{"compound": "Sc6MnGa5", "space_group": "Immm, no. 71", "method": "r²SCAN", "C11 [GPa]": 155, "C12 [GPa]": 78.4, "C13 [GPa]": 13.4, "C22 [GPa]": 92.4, "C23 [GPa]": 67.8, "C33 [GPa]": 152}
{"compound": "CuInZrTe3", "space_group": "Cmcm", "method": "r²SCAN+rVV10", "V/N [Å^3/atom]": 26.9}
{"compound": "WSi5C6", "space_group": "P3m1, no. 156", "method": "r²SCAN", "lowest optical phonon frequency at Γ (imaginary shown as negative) [cm-1]": 82.32}
{"compound": "TaNi14Al", "space_group": "P4/mmm, no. 123", "method": "r²SCAN", "net spin magnetisation including spin-orbit coupling [μB per formula unit]": 6.36}
{"compound": "Mn3Sn", "space_group": "P63/mmc, no. 194", "method": "PBEsol", "calculated band gap E_g [eV]": 0.00}
{"compound": "Mg3Ni2CuIn3", "space_group": "P-62m, no. 189", "method": "r²SCAN", "400–700 nm absorption cross section per volume of a sphere in water in the small-particle limit [μm²/μm³]": 11, "700–1350 nm absorption cross section per volume of a sphere in water in the small-particle limit [μm²/μm³]": 4.7}
{"compound": "PbY2NpO8", "space_group": "Cmmm, no. 65", "method": "r²SCAN", "electron density-of-states effective mass [m_0]": 1.5, "effective conduction band density of states (300 K) [cm^-3]": 4.5e+19, "spacing of the two lowest conduction bands in the spin channel of the CBM [eV]": 0.39, "m_dh* [m_0]": 24, "N_V (300 K) [cm^-3]": 2.9e+21, "splitting between the top valence band and the next same-spin band [eV]": 0.55}
{"compound": "TlCmS2", "space_group": "R-3m, no. 166", "method": "r²SCAN+rVV10", "basal-plane hole effective mass [m_0]": 0.71, "m_h* along c [m_0]": 0.27}
{"compound": "BiScF6", "space_group": "R-3", "method": "r²SCAN", "remark": "without LO-TO splitting", "highest phonon wavenumber at q = 0 (without LO–TO splitting) [cm-1]": 576}
{"compound": "Cs2AgGdCl6", "space_group": "Fm-3m", "method": "r²SCAN+rVV10", "asymptotic Curie temperature [K]": -0.72}
{"compound": "ZrZn11Ga", "space_group": "C2/m, no. 12", "method": "r²SCAN", "unscreened free-carrier plasma energy ħω_p [eV]": 5.02, "smallest principal value of unscreened ħω_p [eV]": 4.75, "lowest bulk plasmon energy [eV]": 13.41, "solar absorptance at zero transmittance [%]": 37, "daylight transmittance of a 10 nm film [%]": 9, "energy width ΔE of the hyperbolic window [eV]": 0.00}
{"compound": "In2Al5P3As4", "space_group": "R3m", "method": "PBEsol", "ΔE_f [eV per atom]": -0.38}
{"compound": "BaGeMoO6", "space_group": "P312, no. 149", "method": "r²SCAN", "Ge–O nearest-neighbor distance [Å]": 1.90, "Mo–O nearest-neighbor distance [Å]": 1.92, "Ba–O nearest-neighbor distance [Å]": 2.71}
{"compound": "LaIrP", "space_group": "P213, no. 198", "method": "r²SCAN", "ε_2 at 0.5 eV excluding the intraband (Drude) term": 37, "ε_2 at 0.75 eV excluding the intraband (Drude) term": 23, "ε_2 at 1 eV excluding the intraband (Drude) term": 22, "ε_2 at 1.25 eV excluding the intraband (Drude) term": 18, "ε_2 at 1.5 eV excluding the intraband (Drude) term": 17, "ε_2 at 2 eV excluding the intraband (Drude) term": 24}
{"compound": "YIn3Sc4Te4", "space_group": "I4mm", "method": "PET-OMAD-S (machine-learned potential)", "highest Γ-point phonon frequency of the simulation cell [cm-1]": 257.1}
{"compound": "Ag6InAl", "space_group": "R-3, no. 148", "system": "Cd_{In} defect, site fraction 1/4", "method": "PBEsol", "DOS within ~0.4 eV of E_F [states/eV per atom]": 0.273}
{"compound": "amorphous Si64Al27Ti9 oxide", "method": "r²SCAN+rVV10", "remark": "a learned potential made the glass", "mass density [g/cc]": 2.407, "tensile modulus [GPa]": 66.861, "average coordination number of the cations": 4.094, "average nearest-neighbor bond length [Å]": 1.683, "formation energy relative to the pure elements [eV per atom]": -3.017}
{"compound": "Ba3LaRhO6", "space_group": "R-3c, no. 167", "system": "at 300 kelvin", "method": "r²SCAN", "50% thermal conductivity accumulation frequency [cm-1]": 56, "90% thermal conductivity accumulation frequency [cm-1]": 163}
{"compound": "Y6Sb5S", "space_group": "C2/m, no. 12", "method": "r²SCAN+rVV10", "V/N [Å^3/atom]": 28.1}
{"compound": "MnPdZn", "space_group": "P4/mmm, no. 123", "method": "r²SCAN", "largest atom-resolved magnetic moment [Bohr magnetons]": 3.92, "net magnetization [T]": 0.00, "magnitude of the spin polarisation P at the Fermi energy [%]": 0.00, "energy of the lowest non-ferromagnetic order relative to the ferromagnetic state [meV per magnetic atom]": -136}
{"compound": "CaGeSiO5", "space_group": "C2/c, no. 15", "system": "Ca_{Ge} defect", "method": "r²SCAN with HSE06 band edges", "trap level E_t − E_v (2-/-) [eV]": 2.31, "trap depth E_c − E_t (2-/-) [eV]": 3.41}
{"compound": "rhombohedral NaInS2 (10-14) on top of rhombohedral SbI3 (01-12)", "method": "r²SCAN+rVV10 with HSE06 band edges", "valence band step from SbI3 to NaInS2 [eV]": -0.408, "conduction band step from SbI3 to NaInS2 [eV]": 0.207}
{"compound": "a-GeO2", "system": "Si_{Ge} defect", "method": "HSE06", "remark": "this method failed its lab check; a learned potential made the glass; only 3 of 6 sites gave a value; the carrier often lies away from the defect", "SD of the (-1/-2) level above E_V over sites [eV]": 0.31}
{"compound": "BaRhP", "space_group": "P213, no. 198", "method": "r²SCAN", "electric field gradient V_zz at Ba [×10²¹ V/m²]": -7.10, "(V_xx − V_yy)/V_zz at the Ba site": 0.00, "magnitude of C_Q(Ba) [MHz]": 40.5, "highest pure quadrupole resonance frequency of barium [MHz]": 20.3, "electric field gradient V_zz at Rh [×10²¹ V/m²]": 7.42, "(V_xx − V_yy)/V_zz at the Rh site": 0.00}